Simulation summary

Calculations on the (100) surface of La3Rh4Sn13 (Pm-3n) (ending in 2 Sn over 2 Sn and LaRh4 and, on the other side, ending in La2Sn5 over 2 Sn) with DFT-r2SCAN yield a mean specific surface energy of 0.89 J/m^2 and an average isotropic surface stress (positive = tensile) of 1.0 N/m.
With DFT-r2SCAN, we obtain for the (1 0 0) face of MoNb2Rh (P4/mmm, No. 123) (2 Nb termination above MoRh and, on the other side, MoRh termination above 2 Nb) a mean specific surface energy of 2.85 J/m^2 and an average isotropic surface stress (positive = tensile) of 1.9 N/m.
With DFT-r2SCAN, we obtain for the (100) surface of Ti4Cr3Mn5 (Amm2) (ending in half a plane of Cr over Ti and 3 Mn and, on the other side, ending in half a plane of Cr over Ti and CrMn2) a mean specific surface energy of 2.51 J/m^2 and an average isotropic surface stress (positive = tensile) of -1.3 N/m.
With r2SCAN+rVV10, we obtain for the (0 0 1) face of Bi2S3 (C2/m, No. 12) (Bi termination above S and, on the other side, S termination above Bi) a mean specific surface energy of 0.50 J/m^2 and an average isotropic surface stress (positive = tensile) of 0.0 N/m.
With DFT-r2SCAN, we obtain for the (001) surface of MgHfZrPd (P4mm) (ending in Mg over Pd and, on the other side, ending in Zr over Hf) a mean specific surface energy of 1.14 J/m^2 and an average isotropic surface stress (positive = tensile) of 1.1 N/m.
With DFT-r2SCAN, we obtain for the (0001) face of BSi3Ti5 (P63/mcm, No. 193) (Ti3Si3 termination above Ti2B and, on the other side, Ti2B termination above Ti3Si3) a mean specific surface energy of 2.36 J/m^2 and an average isotropic surface stress (positive = tensile) of 0.9 N/m.
Calculations on the (1-10) surface of Ca8Al3 (P-1) (ending in Ca over Ca and Ca and, on the other side, ending in Ca over Ca2Al2) with DFT-r2SCAN yield a mean specific surface energy of 0.68 J/m^2 and an average isotropic surface stress (positive = tensile) of 0.5 N/m.
With r2SCAN+rVV10, we obtain for the (0 0 1) face of ordered Sb2Se2.25S0.75 (P-1, No. 2) (2 Se termination above 2 Sb and Se and, on the other side, 2 Se termination above 2 Sb and 2 Se) a mean specific surface energy of 0.22 J/m^2 and an average isotropic surface stress (positive = tensile) of 0.2 N/m.
Calculations on the (1 1 0) face of Cu2GeHgSSe3 (Cm, No. 8) (Se termination above Cu and S and, on the other side, Hg termination above Se and Cu) with DFT-r2SCAN yield a mean specific surface energy of 0.43 J/m^2 and an average isotropic surface stress (positive = tensile) of 0.4 N/m.
With DFT-r2SCAN, we obtain for the (1 1 0) face of MnNi4 (I4/m, No. 87) (a half layer of Ni termination above Ni, Ni and Ni and, on the other side, a half layer of Ni termination above Mn) a mean specific surface energy of 2.45 J/m^2 and an average isotropic surface stress (positive = tensile) of 2.1 N/m.
With DFT-r2SCAN, we obtain for the (0 0 1) face of S32Zr23 (P1, No. 1) (Zr3S4 termination above ZrS4 and, on the other side, Zr2S4 termination above 2 Zr) a mean specific surface energy of 0.61 J/m^2 and an average isotropic surface stress (positive = tensile) of 1.0 N/m.
With DFT-r2SCAN, we obtain for the (0 0 1) face of gamma-As2Rh2Sr (Sr termination above As and, on the other side, As termination above 2 Rh) a mean specific surface energy of 0.71 J/m^2 and an average isotropic surface stress (positive = tensile) of 0.8 N/m.